| Crystal | Symmetry | Method | E_above_hull [meV atom⁻¹] | Cohesive energy [eV atom⁻¹] | Volumetric mass density [g/cm3] |
|---|---|---|---|---|---|
| C18H30O2 | P-1 | r2SCAN+rVV10 | 109 | 4.48 | 1.19 |